First-principles data

r²SCAN run on Cu₂GeTe₂Se (Cmc2₁, No. 36) finished: r2SCAN electron-phonon coupling constant λ at a doping of 0.1 holes per atom = 0.24, r2SCAN ωln for hole doping of 0.1 per atom = 9.3 meV, r2SCAN superconducting transition temperature from anisotropic theory with 0.1 holes per atom = 0.0 K, r2SCAN superconducting transition temperature at a doping of 0.1 holes per atom = 0.0 K